First-principles data

crystal & space group & theory & electronic permittivity & refractive index & birefringence & reflectance below the gap & electronic polarisability [Å³ per formula unit] \\
\hline
CuAlGeSe4 & #82 & hybrid DFT (HSE06) & 7.20 & 2.68 & 0.021 & 0.209 & 26.4 \\
LuGaO3 & #194 & hybrid DFT (HSE06) & 3.72 & 1.93 & 0.018 & 0.100 & 6.76 \\